Simulation summary

Cs2KEuF6 in Fm-3m by r2SCAN -> n(Eu 4f) per atom summed over filled states 6.1, occupied Eu 4f band center relative to the valence band maximum -0.60 eV, n(F 2p) per atom summed over filled states 5.7, occupied F 2p band center relative to the valence band maximum -2.62 eV
sarrabusite (Cl<sub>4</sub>CuO<sub>12</sub>Pb<sub>5</sub>Se<sub>4</sub>) by r2SCAN -> n(Se 4p) per atom summed over filled states 2.1, occupied Se 4p band center relative to the valence band maximum -5.35 eV, n(Cl 3p) per atom summed over filled states 5.6, occupied Cl 3p band center relative to the valence band maximum -1.87 eV, n(O 2p) per atom summed over filled states 4.9, occupied O 2p band center relative to the valence band maximum -3.38 eV
NbV3(PO4)6 in P1 by r²SCAN+U -> n(Nb 4d) per atom summed over filled states 2.5, occupied Nb 4d band center relative to the valence band maximum -5.75 eV, n(V 3d) per atom summed over filled states 2.9, occupied V 3d band center relative to the valence band maximum -4.41 eV, n(P 3p) per atom summed over filled states 1.0, occupied P 3p band center relative to the valence band maximum -6.28 eV
HfPtRhSc in F-43m by r2SCAN -> n(Sc 3d) per atom summed over filled states 1.8, occupied Sc 3d band center relative to the Fermi level -3.08 eV, n(Hf 5d) per atom summed over filled states 2.9, occupied Hf 5d band center relative to the Fermi level -3.31 eV, n(Rh 4d) per atom summed over filled states 8.4, occupied Rh 4d band center relative to the Fermi level -2.98 eV
AlIr<sub>2</sub>NiZn<sub>2</sub>Zr<sub>3</sub> in Amm2 by r2SCAN -> n(Zn 3d) per atom summed over filled states 9.9, occupied Zn 3d band center relative to the Fermi level -7.20 eV, n(Al 3p) per atom summed over filled states 2.4, occupied Al 3p band center relative to the Fermi level -3.23 eV
CoCu<sub>2</sub>La<sub>6</sub> in P2<sub>1</sub>/c by r2SCAN -> n(Cu 3d) per atom summed over filled states 9.6, occupied Cu 3d band center relative to the Fermi level -3.26 eV
Ge<sub>2</sub>IrZr<sub>2</sub> in P4/mbm by r2SCAN -> n(Zr 4d) per atom summed over filled states 3.1, occupied Zr 4d band center relative to the Fermi level -2.62 eV, n(Ir 5d) per atom summed over filled states 8.0, occupied Ir 5d band center relative to the Fermi level -3.37 eV, n(Ge 4s) per atom summed over filled states 1.3, occupied Ge 4s band center relative to the Fermi level -10.05 eV
VO<sub>2</sub>F (vanadium dioxyfluoride) in P1 by r2SCAN -> n(V 3d) per atom summed over filled states 2.8, occupied V 3d band center relative to the valence band maximum -3.68 eV, n(O 2p) per atom summed over filled states 4.6, occupied O 2p band center relative to the valence band maximum -2.54 eV, n(F 2p) per atom summed over filled states 5.5, occupied F 2p band center relative to the valence band maximum -4.23 eV
HfRu<sub>3</sub>Sc<sub>2</sub>Si<sub>3</sub> in Amm2 by r2SCAN -> n(Sc 3d) per atom summed over filled states 1.9, occupied Sc 3d band center relative to the Fermi level -2.40 eV, n(Hf 5d) per atom summed over filled states 3.1, occupied Hf 5d band center relative to the Fermi level -2.95 eV, n(Ru 4d) per atom summed over filled states 7.4, occupied Ru 4d band center relative to the Fermi level -2.76 eV
NiP<sub>2</sub>Ru<sub>3</sub> in Pmc2<sub>1</sub> by r2SCAN -> n(Ni 3d) per atom summed over filled states 8.8, occupied Ni 3d band center relative to the Fermi level -1.90 eV, n(Ru 4d) per atom summed over filled states 7.3, occupied Ru 4d band center relative to the Fermi level -3.03 eV, n(P 3p) per atom summed over filled states 3.4, occupied P 3p band center relative to the Fermi level -5.74 eV
As<sub>2</sub>CaIr<sub>2</sub> in P4/nmm by r2SCAN -> n(Ir 5d) per atom summed over filled states 8.0, occupied Ir 5d band center relative to the Fermi level -3.37 eV, n(As 4s) per atom summed over filled states 1.6, occupied As 4s band center relative to the Fermi level -12.49 eV, n(As 4p) per atom summed over filled states 3.7, occupied As 4p band center relative to the Fermi level -5.00 eV
LaZnAl11O19 in P63mc by r2SCAN -> n(Al 3p) per atom summed over filled states 0.7, occupied Al 3p band center relative to the valence band maximum -3.78 eV, n(O 2p) per atom summed over filled states 5.2, occupied O 2p band center relative to the valence band maximum -2.62 eV
SbSn<sub>2</sub>Zr<sub>8</sub> in C2/m by r2SCAN -> n(Zr 4d) per atom summed over filled states 3.1, occupied Zr 4d band center relative to the Fermi level -1.50 eV, n(Sn 5s) per atom summed over filled states 1.3, occupied Sn 5s band center relative to the Fermi level -8.03 eV, n(Sn 5p) per atom summed over filled states 3.0, occupied Sn 5p band center relative to the Fermi level -2.80 eV
C<sub>16</sub>H<sub>21</sub>NOTi in P-1 by r²SCAN+rVV10 -> n(N 2p) per atom summed over filled states 3.7, occupied N 2p band center relative to the valence band maximum -4.20 eV, n(H 1s) per atom summed over filled states 0.7, occupied H 1s band center relative to the valence band maximum -5.87 eV, n(Ti 3d) per atom summed over filled states 2.3, occupied Ti 3d band center relative to the valence band maximum -2.01 eV
C<sub>4</sub>Ta<sub>2</sub>TiV in P2/m by r2SCAN -> n(Ti 3d) per atom summed over filled states 2.7, occupied Ti 3d band center relative to the Fermi level -3.95 eV, n(Ta 5d) per atom summed over filled states 3.7, n(V 3d) per atom summed over filled states 3.7, occupied V 3d band center relative to the Fermi level -3.22 eV, n(C 2p) per atom summed over filled states 3.4
BGeLa<sub>2</sub>Rh<sub>6</sub> in Pmmn by r2SCAN -> n(La 5d) per atom summed over filled states 2.0, occupied La 5d band center relative to the Fermi level -2.50 eV, n(La 4f) per atom summed over filled states 0.2, occupied La 4f band center relative to the Fermi level -1.76 eV, n(Rh 4d) per atom summed over filled states 8.3, occupied Rh 4d band center relative to the Fermi level -2.21 eV